film of TaN (11-20) (P-6m2) on NiPS3 (001) / r2SCAN+rVV10 / smallest cross-interface atomic separation 2.49 angstrom / interface dipole Δ -0.21 eV
film of TiSi (001) on RuAs2 (001) / r2SCAN+rVV10 / smallest cross-interface atomic separation 2.28 angstrom / interface dipole Δ -0.75 eV